Simulation summary

PBE predicts that germanium oxide (GeO2) (space group No. 141) has a unit cell volume (Z = 4) of 133.0 Å³.
PBE gives MgZn2O3 (space group Cmc21) a unit cell volume of 294.6 Å³, a number of atoms in the cell of 24 and a volume per atom of 12.28 Å³.
r2SCAN gives CuSc3O5 (space group No. 12) a unit cell volume (Z = 12) of 1386 Å³ and a volume per atom of 12.83 Å³.
SCAN predicts that gamma-titanium aluminide (space group No. 123) has a unit cell volume (Z = 1) of 32.06 Å³.